r2SCAN+rVV10 predicts that Al₂ZnSiP₄ (Pmc2₁) has a wavenumber of the lowest optical phonon at the Γ point of 78 1/cm and a top of the phonon spectrum at Γ with the LO–TO correction applied of 514 1/cm.

PBE predicts that PtLaBr (P2₁/c) has a density ρ of 8.24 g/cc, a formation energy with respect to competing phases of 78 meV/atom, a cohesive energy Ec of 5.15 eV/atom and a density of states at the Fermi level of 0.33 per eV per atom.